DFT results

HfS2 (space group Fd-3m), P on S's site by r²SCAN with HSE06 band edges (remark: further charges may be stable) → zero phonon line (hole capture at charge -1) 0.73 eV, relaxation energy (hole capture at charge -1) 0.36 eV, mean phonon energy (hole capture at charge -1) 19 meV, lower bound on the Huang Rhys factor (hole capture at charge -1) 18.6, classical barrier to nonradiative capture (hole capture at charge -1) 0.10 eV, emission peak if radiative (hole capture at charge -1) 0.37 eV
Sr3Bi2O4Te2 (space group R-3m) by r²SCAN+D3(BJ) → computed band gap 1.2 eV
cubic Li2S(111) on a cubic GaAs(111)B substrate, fit 2 by r²SCAN+rVV10 → work of separation 0.788 J/m², shortest distance across 2.25 Å, interface dipole -1.47 eV
V8NiPd (space group Cmmm, orthorhombic) by r2SCAN → formation energy -0.1 eV per atom
Sr2Re6S11 (space group R-3c, rhombohedral) by r2SCAN → energy above hull 0.0 meV/atom, cohesive energy 5.30 eV/atom, density 7.17 g/cm³, formation energy with spin-orbit coupling -0.991 eV/atom
Ta3Mn7FeAl (space group P3m1, trigonal), (10-11) face by r2SCAN → surface energy 2.4 J/m²
C7H7ClN2 (space group Cc) by r²SCAN+rVV10 → elastic constant (C46) -5.2 GPa
BaNb4O5F (space group P4/mmm, tetragonal) by r2SCAN → mean Bader basin volume (Ba) 22.7 Å³, mean Bader basin volume (Nb) 12.7 Å³, mean Bader basin volume (O) 12.2 Å³, mean Bader basin volume (F) 11.9 Å³
RbAgTcCl6 (space group P-31c) by r²SCAN+rVV10 → energy above hull 69 meV/atom, cohesive energy 3.32 eV/atom, density 3.13 g/cm³
CaMg3 (space group Fm-3m, cubic) by r2SCAN → mean Bader charge (Ca) 1.17 e, mean Bader charge (Mg) -0.39 e
BaSm2Ti4O12 (space group Pm) by HSEsol → formation energy -3.5 eV per atom
Y3ScRh8 (space group R3m, rhombohedral) by r2SCAN → formation energy -0.8 eV per atom
ZrRuFeSn (space group F-43m, cubic), lattice fixed to that of ZrRuFeGe by MS2 → net magnetic moment 0.0 μB per atom
Ga7Sn (space group I4/mmm, tetragonal) by r2SCAN → electrons per atom (filled shells, Sn 5p) 2.2, band centre from the Fermi level (filled shells, Sn 5p) -3.85 eV
TaCuGe (space group P4/nmm, tetragonal) by OFR2 → density of states within about 0.2 eV of the Fermi level 0.203 states/eV per atom
RbLi2PSe4 (space group I-42m, tetragonal) by r²SCAN+rVV10 → energy above hull 4 meV/atom, cohesive energy 3.26 eV/atom, density 3.65 g/cm³